According to DFT (PBE), AlN3Sc2 (P-3m1) has a unit cell volume (Z = 1) of 62.91 Å³. At the r2SCAN meta-GGA level, BaInNb2N5 (P212121) shows a volume of the unit cell (36 atoms) of 640.8 Å³ and a volume per atom of 17.80 Å³. At the r2SCAN+rVV10 level, Bi2Cr5O18 (P1) shows a volume of the unit cell of 382.8 Å³ and a number of formula units Z of 1. At the vdW-DF-cx level, NbTe3 (Cmcm) shows a cell volume of 411.2 Å³ and a number of formula units Z of 4. According to r2SCAN+rVV10, Bi3NiRb (P63/mmc) has a unit cell volume of 302.7 Å³ and a number of formula units Z of 2. According to DFT (PBEsol), Hf2Sn3Ti3Zr (Amm2) has a volume of the unit cell of 360.7 Å³ and a number of formula units Z of 2. At the r2SCAN+rVV10 level, GeC6As2H18Cl4 (P21/c) shows a conventional cell volume of 710.5 Å³ and a number of formula units Z of 2. According to SevenNet-l3i5 (machine-learned potential), Pr2Ni2O3N (Fmmm) (remark: doubtful: it relaxed to a cell whose proportions differ from the given one's by over 8%) has a volume of the conventional unit cell of 419.0 Å³, a number of atoms in the cell of 32 and a volume per atom of 13.09 Å³. According to GAM, barium cadmium tantalate (P-3m1) has a volume of the conventional unit cell (Z = 1) of 228.0 Å³. At the DFT (PBEsol) level, BN2Sc (P3m1) shows a volume of the conventional unit cell of 39.84 Å³, a number of formula units Z of 1 and a volume per atom of 9.960 Å³. According to r2SCAN meta-GGA, Y3Co3Si7 (Amm2) has a cell volume (Z = 2) of 411.6 Å³ and a volume per atom of 15.83 Å³. At the r2SCAN+D3(BJ)-ATM level, NbO6ScSr2 (Fm-3m) shows a unit cell volume (40 atoms) of 526.9 Å³ and a volume per atom of 13.17 Å³.